{"formula": "Fe5Sn", "sg": "No. 12", "xc": "DFT (r2SCAN)", "energy above the hull (EAH) [meV per atom]": 35, "E_coh [eV/atom]": 4.40, "Fermi-level density of states [per eV per atom]": 0.47, "Sommerfeld constant without mass enhancement [mJ/(mol K²)]": 6.72, "D_calc [g/cm³]": 8.40, "E_form (SOC) [eV/atom]": 0.036}
{"formula": "B2PSb", "sg": "No. 160", "xc": "DFT (r2SCAN)", "S(298.15 K) [J/(mol K)]": 60.48}
{"formula": "CaPdF5", "sg": "No. 71", "xc": "PBEsol+DMFT", "Sommerfeld constant [mJ/(mol K²)]": 22.442}
{"formula": "CoSn", "sg": "No. 12", "xc": "PBEsol+DMFT", "Sommerfeld constant [mJ/(mol K²)]": 5.390}
{"formula": "RbCr3O8", "sg": "C2/m", "xc": "r2SCAN+U", "vib. entropy (50 K) [J/(mol K)]": 29, "vib. entropy (100 K) [J/(mol K)]": 79, "vib. entropy (200 K) [J/(mol K)]": 176, "vib. entropy (298 K) [J/(mol K)]": 254, "vib. entropy (600 K) [J/(mol K)]": 426, "vib. entropy (1000 K) [J/(mol K)]": 569}
{"formula": "Mg3Zr2Cu4", "sg": "No. 164", "xc": "DFT (r2SCAN)", "energy above the hull (EAH) [meV per atom]": 76, "E_coh [eV/atom]": 3.65, "Fermi-level density of states [per eV per atom]": 0.45, "Sommerfeld constant without mass enhancement [mJ/(mol K²)]": 9.63, "D_calc [g/cm³]": 5.65}
{"formula": "Ta3Al3C", "sg": "No. 227", "xc": "DFT (r2SCAN)", "energy above the hull (EAH) [meV per atom]": 49, "E_coh [eV/atom]": 6.50, "Fermi-level density of states [per eV per atom]": 0.39, "Sommerfeld constant without mass enhancement [mJ/(mol K²)]": 6.51, "D_calc [g/cm³]": 10.45, "E_form (SOC) [eV/atom]": -0.463}
{"formula": "Y3HfGa12", "sg": "No. 123", "xc": "DFT (r2SCAN)", "energy above the hull (EAH) [meV per atom]": 48, "E_coh [eV/atom]": 3.80, "Fermi-level density of states [per eV per atom]": 0.36, "Sommerfeld constant without mass enhancement [mJ/(mol K²)]": 13.6, "D_calc [g/cm³]": 7.18, "E_form (SOC) [eV/atom]": -0.496}
{"formula": "Co5Al", "sg": "P-62m", "xc": "PBEsol+DMFT", "Sommerfeld constant [mJ/(mol K²)]": 63.18}
{"formula": "IrPd2Pt", "sg": "No. 99", "xc": "DFT (r2SCAN)", "energy above the hull (EAH) [meV per atom]": 88, "E_coh [eV/atom]": 5.19, "Fermi-level density of states [per eV per atom]": 1.43, "Sommerfeld constant without mass enhancement [mJ/(mol K²)]": 13.48, "D_calc [g/cm³]": 16.81, "E_form (SOC) [eV/atom]": 0.054}
{"formula": "Ti2Fe2RuIrGa2", "sg": "P-4m2", "xc": "DFT (r2SCAN)", "energy above the hull (EAH) [meV per atom]": 70, "E_coh [eV/atom]": 5.25, "Fermi-level density of states [per eV per atom]": 0.26, "Sommerfeld constant without mass enhancement [mJ/(mol K²)]": 4.88, "D_calc [g/cm³]": 10.01, "E_form (SOC) [eV/atom]": -0.517}
{"formula": "CoNi6Pt5", "sg": "No. 71", "xc": "DFT (r2SCAN)", "energy above the hull (EAH) [meV per atom]": 17, "E_coh [eV/atom]": 5.19, "Fermi-level density of states [per eV per atom]": 1.18, "Sommerfeld constant without mass enhancement [mJ/(mol K²)]": 33.4, "D_calc [g/cm³]": 15.03, "E_form (SOC) [eV/atom]": -0.099}